## TbBi2O4Cl [P4/mmm]
r2SCAN results
5d orbital population per Tb atom (occupied states): 1.1
centroid of the occupied Tb 5d PDOS (E_VBM = 0): -2.87 eV
6s orbital population per Bi atom (occupied states): 1.7
centroid of the occupied Bi 6s PDOS (E_VBM = 0): -8.14 eV
6p orbital population per Bi atom (occupied states): 1.4
centroid of the occupied Bi 6p PDOS (E_VBM = 0): -3.34 eV

## Al3ZnAg4 [I4/mmm]
r2SCAN results
4d orbital population per Ag atom (occupied states): 9.8
barycentre of the filled part of the Ag 4d band referenced to the Fermi energy: -5.91 eV
3d orbital population per Zn atom (occupied states): 10
barycentre of the filled part of the Zn 3d band referenced to the Fermi energy: -8.08 eV
3p orbital population per Al atom (occupied states): 2.7
barycentre of the filled part of the Al 3p band referenced to the Fermi energy: -4.00 eV

## BaSr2AsN [P4/mmm]
r2SCAN+rVV10 results
2p orbital population per N atom (occupied states): 4.9
barycentre of the filled part of the N 2p band referenced to the Fermi energy: -1.63 eV

## ZnRhNi2N [P4/mmm]
r2SCAN results
2p orbital population per N atom (occupied states): 4.2
barycentre of the filled part of the N 2p band referenced to the Fermi energy: -7.03 eV

## Pu2Br4F [R-3m]
r2SCAN+U results
2p orbital population per F atom (occupied states): 5.4
barycentre of the filled part of the F 2p band referenced to the Fermi energy: -6.92 eV

## Ga3Pd4Sc [R-3m]
r2SCAN results
3d orbital population per Sc atom (occupied states): 1.7
barycentre of the filled part of the Sc 3d band referenced to the Fermi energy: -2.96 eV
4d orbital population per Pd atom (occupied states): 9.3
barycentre of the filled part of the Pd 4d band referenced to the Fermi energy: -3.76 eV
4s orbital population per Ga atom (occupied states): 1.1
barycentre of the filled part of the Ga 4s band referenced to the Fermi energy: -7.41 eV

## PdGdSbO6 [P312]
r2SCAN results
5d orbital population per Gd atom (occupied states): 1.0
centroid of the occupied Gd 5d PDOS (E_VBM = 0): -3.11 eV
4f orbital population per Gd atom (occupied states): 7.1
centroid of the occupied Gd 4f PDOS (E_VBM = 0): -2.76 eV
4d orbital population per Pd atom (occupied states): 7.8
centroid of the occupied Pd 4d PDOS (E_VBM = 0): -3.55 eV

## melilite-type Be2Gd2GeO7
r2SCAN results
4p orbital population per Ge atom (occupied states): 1.0
centroid of the occupied Ge 4p PDOS (E_VBM = 0): -4.30 eV
2p orbital population per O atom (occupied states): 5.0
centroid of the occupied O 2p PDOS (E_VBM = 0): -2.11 eV

## Pt2ZnAl [P4/mmm]
r2SCAN results
5d orbital population per Pt atom (occupied states): 9.1
barycentre of the filled part of the Pt 5d band referenced to the Fermi energy: -4.28 eV
3d orbital population per Zn atom (occupied states): 10
barycentre of the filled part of the Zn 3d band referenced to the Fermi energy: -7.83 eV
3p orbital population per Al atom (occupied states): 2.3
barycentre of the filled part of the Al 3p band referenced to the Fermi energy: -5.43 eV

## CuNiLa [C2/m]
r2SCAN results
3d orbital population per Cu atom (occupied states): 9.7
barycentre of the filled part of the Cu 3d band referenced to the Fermi energy: -3.08 eV

## AcTlCs2Cl6 [P21/c]
r2SCAN+rVV10 results
5p orbital population per Cs atom (occupied states): 6.0
centroid of the occupied Cs 5p PDOS (E_VBM = 0): -6.60 eV
6s orbital population per Tl atom (occupied states): 1.9
centroid of the occupied Tl 6s PDOS (E_VBM = 0): -2.76 eV
6p orbital population per Tl atom (occupied states): 0.7
6d orbital population per Ac atom (occupied states): 1.6

## K3CsTe2 [Pmc21]
r2SCAN+rVV10 results
5p orbital population per Te atom (occupied states): 5.4
centroid of the occupied Te 5p PDOS (E_VBM = 0): -0.40 eV

## SrSO4 [I41/a]
r2SCAN results
3p orbital population per S atom (occupied states): 1.2
centroid of the occupied S 3p PDOS (E_VBM = 0): -6.11 eV
2p orbital population per O atom (occupied states): 5.0
centroid of the occupied O 2p PDOS (E_VBM = 0): -2.77 eV

## YbPb2SbO6 [C2/m]
r2SCAN results
2p orbital population per O atom (occupied states): 5.0
centroid of the occupied O 2p PDOS (E_VBM = 0): -2.37 eV

## Pd3MgLa2Si4 [P-4m2]
r2SCAN results
3p orbital population per Si atom (occupied states): 3.0
barycentre of the filled part of the Si 3p band referenced to the Fermi energy: -2.91 eV

## Zr2Ta4Sn3C3 [C2/c]
r2SCAN results
4d orbital population per Zr atom (occupied states): 3.1
barycentre of the filled part of the Zr 4d band referenced to the Fermi energy: -3.23 eV
5d orbital population per Ta atom (occupied states): 3.9
barycentre of the filled part of the Ta 5d band referenced to the Fermi energy: -3.44 eV
5s orbital population per Sn atom (occupied states): 1.4
barycentre of the filled part of the Sn 5s band referenced to the Fermi energy: -8.14 eV

## Cr2Zr4Ge5 [Ibam]
r2SCAN results
4d orbital population per Zr atom (occupied states): 3.1
barycentre of the filled part of the Zr 4d band referenced to the Fermi energy: -2.40 eV
3d orbital population per Cr atom (occupied states): 5.0
barycentre of the filled part of the Cr 3d band referenced to the Fermi energy: -2.39 eV
4s orbital population per Ge atom (occupied states): 1.4
barycentre of the filled part of the Ge 4s band referenced to the Fermi energy: -9.17 eV

## C4H12CuN8 [P-1]
r2SCAN+rVV10 results
1s orbital population per H atom (occupied states): 0.6
centroid of the occupied H 1s PDOS (E_VBM = 0): -5.93 eV

## BiCuHf3 [C2/m]
r2SCAN results
6p orbital population per Bi atom (occupied states): 3.6
barycentre of the filled part of the Bi 6p band referenced to the Fermi energy: -3.41 eV

## SrAl2S4 [Fddd]
r2SCAN results
3p orbital population per Al atom (occupied states): 1.6
3p orbital population per S atom (occupied states): 4.9
centroid of the occupied S 3p PDOS (E_VBM = 0): -1.67 eV

## Sc2Ni2Au [P4/mbm]
r2SCAN results
3d orbital population per Sc atom (occupied states): 1.9
barycentre of the filled part of the Sc 3d band referenced to the Fermi energy: -2.37 eV
3d orbital population per Ni atom (occupied states): 8.9
barycentre of the filled part of the Ni 3d band referenced to the Fermi energy: -2.00 eV
5d orbital population per Au atom (occupied states): 9.6
barycentre of the filled part of the Au 5d band referenced to the Fermi energy: -5.10 eV

## UCr3Na4O14 [P-1]
r2SCAN results
3d orbital population per Cr atom (occupied states): 3.9
centroid of the occupied Cr 3d PDOS (E_VBM = 0): -3.57 eV
6d orbital population per U atom (occupied states): 1.6
centroid of the occupied U 6d PDOS (E_VBM = 0): -3.41 eV
5f orbital population per U atom (occupied states): 2.6
centroid of the occupied U 5f PDOS (E_VBM = 0): -1.82 eV

## KNa2Sn2Cl7 [Imm2]
r2SCAN+rVV10 results
3p orbital population per K atom (occupied states): 6.0
centroid of the occupied K 3p PDOS (E_VBM = 0): -14.12 eV
5s orbital population per Sn atom (occupied states): 1.9
centroid of the occupied Sn 5s PDOS (E_VBM = 0): -5.29 eV
5p orbital population per Sn atom (occupied states): 1.4
3p orbital population per Cl atom (occupied states): 5.6

## Zn2VIO7 [Pc]
r2SCAN results
3d orbital population per Zn atom (occupied states): 9.9
centroid of the occupied Zn 3d PDOS (E_VBM = 0): -4.15 eV
3d orbital population per V atom (occupied states): 2.9
centroid of the occupied V 3d PDOS (E_VBM = 0): -3.19 eV
5p orbital population per I atom (occupied states): 2.2
centroid of the occupied I 5p PDOS (E_VBM = 0): -5.49 eV